Computed values

We ran r2SCAN+SOC on electrons in Na4TeO5 (P-1) and found that its thermoelectric power (TEP) at 600 K with doping of 1e+18 per cubic centimetre is -486 μV K⁻¹, its thermoelectric power (TEP) at 600 K with doping of 1e+19 per cubic centimetre is -290 μV K⁻¹ and its thermoelectric power (TEP) at 600 K with doping of 1e+20 per cubic centimetre is -119 μV K⁻¹.